Calculated properties

compound  symmetry  theory  result
Sn2SiSe4  P21/c  r²SCAN+SOC  valence-band spin splitting 0.00 meV; spin-splitting coefficient αVB 0.00 eV Å; energy separation of the spin-split conduction bands 0.00 meV; spin-splitting parameter α of the conduction band 0.00 eV Å
indium hafnium fluoride In₃HfF₇  #8  r²SCAN+SOC  valence-band spin splitting 0.00 meV; energy separation of the spin-split conduction bands 7 meV
Na2HgCdBr6  R3  r²SCAN+SOC  valence-band spin splitting 21 meV; energy separation of the spin-split conduction bands 0.00 meV; spin-splitting parameter α of the conduction band 0.06 eV Å
Li4BeBr6  Cc  r²SCAN+SOC  valence-band spin splitting 0.00 meV; energy separation of the spin-split conduction bands 0.00 meV
Ca₁₀(PO₄)₆Se  #147  r²SCAN+SOC  valence-band spin splitting 0.00 meV; spin-splitting coefficient αVB 0.00 eV Å; energy separation of the spin-split conduction bands 0.00 meV; spin-splitting parameter α of the conduction band 0.00 eV Å
C₈H₆BCl₂N  #2  r²SCAN+SOC  valence-band spin splitting 0.00 meV; spin-splitting coefficient αVB 0.00 eV Å; energy separation of the spin-split conduction bands 0.00 meV; spin-splitting parameter α of the conduction band 0.00 eV Å
AgPS3  C2/m  r²SCAN+SOC  valence-band spin splitting 0.00 meV; spin-splitting coefficient αVB 0.00 eV Å; energy separation of the spin-split conduction bands 0.00 meV; spin-splitting parameter α of the conduction band 0.00 eV Å
C₈H₁₈BrNO₂SZn  #2  r²SCAN+SOC  valence-band spin splitting 0.00 meV; spin-splitting coefficient αVB 0.00 eV Å; energy separation of the spin-split conduction bands 0.00 meV; spin-splitting parameter α of the conduction band 0.00 eV Å
K2ThI2Br4  I4/mmm  r²SCAN+SOC  valence-band spin splitting 0.00 meV; spin-splitting coefficient αVB 0.00 eV Å; energy separation of the spin-split conduction bands 0.00 meV; spin-splitting parameter α of the conduction band 0.00 eV Å
NaLi2SbBr6  R3  r²SCAN+SOC  valence-band spin splitting 81 meV; energy separation of the spin-split conduction bands 42 meV; spin-splitting parameter α of the conduction band 0.21 eV Å
Ba₅Ge₂Br₂  #64  r²SCAN+SOC  valence-band spin splitting 0.00 meV; spin-splitting coefficient αVB 0.00 eV Å; energy separation of the spin-split conduction bands 0.00 meV; spin-splitting parameter α of the conduction band 0.00 eV Å
C₈H₈BrNO  #2  r²SCAN+SOC  valence-band spin splitting 0.00 meV; spin-splitting coefficient αVB 0.00 eV Å; energy separation of the spin-split conduction bands 0.00 meV; spin-splitting parameter α of the conduction band 0.00 eV Å
gallium aluminum nitride GaAl₇N₈  #8  r²SCAN+SOC  valence-band spin splitting 0.00 meV; energy separation of the spin-split conduction bands 0.00 meV
RbYP4O12  P21/c  r²SCAN+SOC  valence-band spin splitting 0.00 meV; spin-splitting coefficient αVB 0.00 eV Å; energy separation of the spin-split conduction bands 0.00 meV; spin-splitting parameter α of the conduction band 0.00 eV Å
lithium calcium zirconium fluoride Li₂CaZrF₈  #82  r²SCAN+SOC  valence-band spin splitting 1 meV; energy separation of the spin-split conduction bands 5 meV
Cs2AgLuF6  Fm-3m  r²SCAN+SOC  valence-band spin splitting 0.00 meV; spin-splitting coefficient αVB 0.00 eV Å; energy separation of the spin-split conduction bands 0.00 meV; spin-splitting parameter α of the conduction band 0.00 eV Å
lithium niobium iron silicide LiNbFeSi  #216  r²SCAN+SOC  valence-band spin splitting 0.00 meV; spin-splitting coefficient αVB 0.05 eV Å; energy separation of the spin-split conduction bands 0.00 meV
γ′-GaSe  R-3m  r²SCAN+SOC  valence-band spin splitting 0.00 meV; spin-splitting coefficient αVB 0.00 eV Å; energy separation of the spin-split conduction bands 0.00 meV; spin-splitting parameter α of the conduction band 0.00 eV Å
BaZnTeO5  C2/c  r²SCAN+SOC  valence-band spin splitting 0.00 meV; spin-splitting coefficient αVB 0.00 eV Å; energy separation of the spin-split conduction bands 0.00 meV; spin-splitting parameter α of the conduction band 0.00 eV Å
thallium cadmium iodide Tl₃Cd₂I₇  #55  r²SCAN+SOC  valence-band spin splitting 0.00 meV; spin-splitting coefficient αVB 0.00 eV Å; energy separation of the spin-split conduction bands 0.00 meV; spin-splitting parameter α of the conduction band 0.00 eV Å
C10H6O6  C2/c  r²SCAN+SOC  valence-band spin splitting 0.00 meV; spin-splitting coefficient αVB 0.00 eV Å; energy separation of the spin-split conduction bands 0.00 meV; spin-splitting parameter α of the conduction band 0.00 eV Å
lead yttrium indium chloride PbYInCl₆  #163  r²SCAN+SOC  valence-band spin splitting 0.00 meV; spin-splitting coefficient αVB 0.00 eV Å; energy separation of the spin-split conduction bands 0.00 meV; spin-splitting parameter α of the conduction band 0.00 eV Å
tungsten molybdenum telluride WMoTe₄  #35  r²SCAN+SOC  valence-band spin splitting 360 meV; energy separation of the spin-split conduction bands 61 meV
Na₂SrBr₂Cl₂  #12  r²SCAN+SOC  valence-band spin splitting 0.00 meV; spin-splitting coefficient αVB 0.00 eV Å; energy separation of the spin-split conduction bands 0.00 meV; spin-splitting parameter α of the conduction band 0.00 eV Å